Computed values

Calculations on LiSrSeI (R-3m) with r²SCAN+rVV10 yield an electron effective mass for density of states calculations of 1.6 m_0, an effective density of states in the conduction band at room temperature of 4.9e+19 cm^-3, an energy offset of the second conduction band from the first of 0.16 eV, a hole effective mass mp* of 1.5 m_0, a m*_DOS,h of 2.8 m_0 and a valence-band effective DOS at room temperature of 1.2e+20 cm^-3.
With r²SCAN+rVV10, we obtain for K3SbCl7 (Cm) an electron effective mass for density of states calculations of 6.0 m_0, an effective density of states in the conduction band at room temperature of 3.7e+20 cm^-3, a splitting between the lowest CB and the next like-spin CB of 3.50 eV, a hole effective mass mp* of 21 m_0, a m*_DOS,h of 11 m_0 and a valence-band effective DOS at room temperature of 8.6e+20 cm^-3.
With r²SCAN, we obtain for ErYO2Se (P3m1) an electron effective mass for density of states calculations of 1.0 m_0, an effective density of states in the conduction band at room temperature of 2.6e+19 cm^-3, an energy offset of the second conduction band from the first of 2.20 eV, a hole effective mass mp* of 0.76 m_0, a m*_DOS,h of 2.0 m_0 and a valence-band effective DOS at room temperature of 7.3e+19 cm^-3.
With r²SCAN+rVV10, we obtain for C15H16INO3 (P2_1) an electron effective mass for density of states calculations of 7.0 m_0, an effective density of states in the conduction band at room temperature of 4.7e+20 cm^-3, an energy offset of the second conduction band from the first of 0.00 eV, a hole effective mass mp* of 14 m_0, a m*_DOS,h of 7.7 m_0 and a valence-band effective DOS at room temperature of 5.4e+20 cm^-3.
With r²SCAN+rVV10, we obtain for RbZnCl3 (Cmc2_1) an electron effective mass for density of states calculations of 0.43 m_0, an effective density of states in the conduction band at room temperature of 7e+18 cm^-3, an energy offset of the second conduction band from the first of 1.10 eV, a hole effective mass mp* of 2.2 m_0, a m*_DOS,h of 4.4 m_0 and a valence-band effective DOS at room temperature of 2.3e+20 cm^-3.
Calculations on MgMn3Br8 (R-3m) with r²SCAN+U+rVV10 yield an electron effective mass for density of states calculations of 4.0 m_0, an effective density of states in the conduction band at room temperature of 2e+20 cm^-3, a splitting between the lowest CB and the next like-spin CB of 0.01 eV, a hole effective mass mp* of 3.0 m_0, a m*_DOS,h of 6.6 m_0 and a valence-band effective DOS at room temperature of 4.3e+20 cm^-3.
With r²SCAN, we obtain for NaIn(PO4)F (C2/c) an electron effective mass for density of states calculations of 0.50 m_0, an effective density of states in the conduction band at room temperature of 9e+18 cm^-3, an energy offset of the second conduction band from the first of 2.36 eV, a hole effective mass mp* of 4.6 m_0, a m*_DOS,h of 7.9 m_0 and a valence-band effective DOS at room temperature of 5.6e+20 cm^-3.
Calculations on RbBe2AlF8 (R-3m) with r²SCAN yield an electron effective mass for density of states calculations of 0.62 m_0, an effective density of states in the conduction band at room temperature of 1.2e+19 cm^-3, an energy offset of the second conduction band from the first of 2.34 eV, a hole effective mass mp* of 8.6 m_0, a m*_DOS,h of 12 m_0 and a valence-band effective DOS at room temperature of 1e+21 cm^-3.
Calculations on C16H16O14U (P-1) with r²SCAN+rVV10 yield an electron effective mass for density of states calculations of 40 m_0, an effective density of states in the conduction band at room temperature of 6.3e+21 cm^-3, an energy offset of the second conduction band from the first of 0.03 eV, a hole effective mass mp* of 2.4 m_0, a m*_DOS,h of 3.2 m_0 and a valence-band effective DOS at room temperature of 1.4e+20 cm^-3.
Calculations on PmTb2HoN4 (P2/m) with r²SCAN yield an electron effective mass for density of states calculations of 0.46 m_0, an effective density of states in the conduction band at room temperature of 7.8e+18 cm^-3, an energy offset of the second conduction band from the first of 0.01 eV, a hole effective mass mp* of 0.48 m_0, a m*_DOS,h of 0.96 m_0 and a valence-band effective DOS at room temperature of 2.3e+19 cm^-3.
With r²SCAN, we obtain for Y2O2S (Immm) an electron effective mass for density of states calculations of 0.88 m_0, an effective density of states in the conduction band at room temperature of 2.1e+19 cm^-3, an energy offset of the second conduction band from the first of 0.70 eV, a hole effective mass mp* of 1.8 m_0, a m*_DOS,h of 4.5 m_0 and a valence-band effective DOS at room temperature of 2.4e+20 cm^-3.
With r²SCAN+rVV10, we obtain for RbLaMgBr6 (P-31c) an electron effective mass for density of states calculations of 47 m_0, an effective density of states in the conduction band at room temperature of 8.1e+21 cm^-3, an energy offset of the second conduction band from the first of 0.00 eV, a hole effective mass mp* of 8.7 m_0, a m*_DOS,h of 15 m_0 and a valence-band effective DOS at room temperature of 1.4e+21 cm^-3.
With r²SCAN+rVV10, we obtain for RbK2Au3Sb2 (R-3m) an electron effective mass for density of states calculations of 0.31 m_0, an effective density of states in the conduction band at room temperature of 4.4e+18 cm^-3, an energy offset of the second conduction band from the first of 0.74 eV, a hole effective mass mp* of 0.45 m_0, a m*_DOS,h of 2.4 m_0 and a valence-band effective DOS at room temperature of 9.5e+19 cm^-3.
Calculations on Ba2Pb3O8 (C2/m) with r²SCAN yield an electron effective mass for density of states calculations of 0.42 m_0, an effective density of states in the conduction band at room temperature of 6.9e+18 cm^-3, an energy offset of the second conduction band from the first of 2.33 eV, a hole effective mass mp* of 3.1 m_0, a m*_DOS,h of 5.7 m_0 and a valence-band effective DOS at room temperature of 3.4e+20 cm^-3.
Calculations on Na2Cr(AsO4)(CO3) (P2_1/m) with r²SCAN+U yield an electron effective mass for density of states calculations of 3.2 m_0, an effective density of states in the conduction band at room temperature of 1.5e+20 cm^-3, a splitting between the lowest CB and the next like-spin CB of 0.08 eV, a hole effective mass mp* of 31 m_0, a m*_DOS,h of 21 m_0 and a valence-band effective DOS at room temperature of 2.4e+21 cm^-3.
With r²SCAN+rVV10, we obtain for Tl2ZnSiSe4 (I-42m) an electron effective mass for density of states calculations of 0.34 m_0, an effective density of states in the conduction band at room temperature of 5e+18 cm^-3, an energy offset of the second conduction band from the first of 2.12 eV, a hole effective mass mp* of 0.64 m_0, a m*_DOS,h of 1.3 m_0 and a valence-band effective DOS at room temperature of 3.6e+19 cm^-3.
With r²SCAN, we obtain for Na3Li3ZnF8 (R-3m) an electron effective mass for density of states calculations of 0.64 m_0, an effective density of states in the conduction band at room temperature of 1.3e+19 cm^-3, an energy offset of the second conduction band from the first of 3.72 eV, a hole effective mass mp* of 8.2 m_0, a m*_DOS,h of 23 m_0 and a valence-band effective DOS at room temperature of 2.8e+21 cm^-3.
Calculations on PbGa2I6 (R3) with r²SCAN+rVV10 yield an electron effective mass for density of states calculations of 3.7 m_0, an effective density of states in the conduction band at room temperature of 1.8e+20 cm^-3, an energy offset of the second conduction band from the first of 0.46 eV, a hole effective mass mp* of 1.3 m_0, a m*_DOS,h of 1.6 m_0 and a valence-band effective DOS at room temperature of 5.1e+19 cm^-3.
With r²SCAN+rVV10, we obtain for W7MoSe16 (P-6m2) an electron effective mass for density of states calculations of 1.7 m_0, an effective density of states in the conduction band at room temperature of 5.5e+19 cm^-3, an energy offset of the second conduction band from the first of 0.03 eV, a hole effective mass mp* of 0.86 m_0, a m*_DOS,h of 0.86 m_0 and a valence-band effective DOS at room temperature of 2e+19 cm^-3.
Calculations on SrCuAlS3 (P2_1/m) with r²SCAN yield an electron effective mass for density of states calculations of 0.78 m_0, an effective density of states in the conduction band at room temperature of 1.7e+19 cm^-3, an energy offset of the second conduction band from the first of 0.19 eV, a hole effective mass mp* of 1.2 m_0, a m*_DOS,h of 2.7 m_0 and a valence-band effective DOS at room temperature of 1.1e+20 cm^-3.
Calculations on CsBrO3 (R3m) with r²SCAN yield an electron effective mass for density of states calculations of 1.7 m_0, an effective density of states in the conduction band at room temperature of 5.8e+19 cm^-3, an energy offset of the second conduction band from the first of 0.00 eV, a hole effective mass mp* of 2.9 m_0, a m*_DOS,h of 2.9 m_0 and a valence-band effective DOS at room temperature of 1.2e+20 cm^-3.
With r²SCAN+rVV10, we obtain for CePuH2Cl4 (P-6m2) an electron effective mass for density of states calculations of 16 m_0, an effective density of states in the conduction band at room temperature of 1.6e+21 cm^-3, a splitting between the lowest CB and the next like-spin CB of 0.09 eV, a hole effective mass mp* of 42 m_0, a m*_DOS,h of 16 m_0 and a valence-band effective DOS at room temperature of 1.7e+21 cm^-3.
With r²SCAN+rVV10, we obtain for SrGdCuTe2Se (Cmcm) an electron effective mass for density of states calculations of 0.65 m_0, an effective density of states in the conduction band at room temperature of 1.3e+19 cm^-3, a splitting between the lowest CB and the next like-spin CB of 0.50 eV, a hole effective mass mp* of 0.60 m_0, a m*_DOS,h of 0.89 m_0 and a valence-band effective DOS at room temperature of 2.1e+19 cm^-3.
With r²SCAN, we obtain for LaCuF6 (R-3) an electron effective mass for density of states calculations of 27 m_0, an effective density of states in the conduction band at room temperature of 3.6e+21 cm^-3, a splitting between the lowest CB and the next like-spin CB of 0.00 eV, a hole effective mass mp* of 46 m_0, a m*_DOS,h of 29 m_0 and a valence-band effective DOS at room temperature of 3.9e+21 cm^-3.
Calculations on BaAgScTe2Se (Cmcm) with r²SCAN+rVV10 yield an electron effective mass for density of states calculations of 0.72 m_0, an effective density of states in the conduction band at room temperature of 1.5e+19 cm^-3, an energy offset of the second conduction band from the first of 0.14 eV, a hole effective mass mp* of 0.43 m_0, a m*_DOS,h of 0.48 m_0 and a valence-band effective DOS at room temperature of 8.4e+18 cm^-3.
With r²SCAN+rVV10, we obtain for C13H9BrO (P-1) an electron effective mass for density of states calculations of 13 m_0, an effective density of states in the conduction band at room temperature of 1.1e+21 cm^-3, an energy offset of the second conduction band from the first of 0.15 eV, a hole effective mass mp* of 28 m_0, a m*_DOS,h of 14 m_0 and a valence-band effective DOS at room temperature of 1.3e+21 cm^-3.
Calculations on BaCaFeSe3 (Cmcm) with r²SCAN+rVV10 yield an electron effective mass for density of states calculations of 10 m_0, an effective density of states in the conduction band at room temperature of 8.3e+20 cm^-3, a splitting between the lowest CB and the next like-spin CB of 0.00 eV, a hole effective mass mp* of 3.9 m_0, a m*_DOS,h of 4.3 m_0 and a valence-band effective DOS at room temperature of 2.2e+20 cm^-3.
Calculations on Mg2CdO3 (P-3m1) with r²SCAN yield an electron effective mass for density of states calculations of 0.33 m_0, an effective density of states in the conduction band at room temperature of 4.7e+18 cm^-3, an energy offset of the second conduction band from the first of 3.98 eV, a hole effective mass mp* of 1.9 m_0, a m*_DOS,h of 6.8 m_0 and a valence-band effective DOS at room temperature of 4.4e+20 cm^-3.
Calculations on K2Y(CO3)(PO4) (P2_1/m) with r²SCAN yield an electron effective mass for density of states calculations of 0.61 m_0, an effective density of states in the conduction band at room temperature of 1.2e+19 cm^-3, an energy offset of the second conduction band from the first of 0.92 eV, a m*_DOS,h of 20 m_0, a valence-band effective DOS at room temperature of 2.3e+21 cm^-3 and an energy separation between the two highest valence bands of 0.00 eV.
With r²SCAN, we obtain for Cs3B6H12Se4Br (P6_3mc) an electron effective mass for density of states calculations of 6.5 m_0, an effective density of states in the conduction band at room temperature of 4.2e+20 cm^-3, an energy offset of the second conduction band from the first of 0.00 eV, a hole effective mass mp* of 22 m_0, a m*_DOS,h of 18 m_0 and a valence-band effective DOS at room temperature of 1.9e+21 cm^-3.
With r²SCAN, we obtain for BaAg2CrS4 (I-42m) an electron effective mass for density of states calculations of 3.8 m_0, an effective density of states in the conduction band at room temperature of 1.8e+20 cm^-3, a splitting between the lowest CB and the next like-spin CB of 0.14 eV, a hole effective mass mp* of 0.80 m_0, a m*_DOS,h of 0.82 m_0 and a valence-band effective DOS at room temperature of 1.9e+19 cm^-3.
With r²SCAN, we obtain for YZnB5O10 (P21/c) an electron effective mass for density of states calculations of 0.72 m_0, an effective density of states in the conduction band at room temperature of 1.5e+19 cm^-3, an energy offset of the second conduction band from the first of 0.72 eV, a hole effective mass mp* of 9.2 m_0, a m*_DOS,h of 15 m_0 and a valence-band effective DOS at room temperature of 1.4e+21 cm^-3.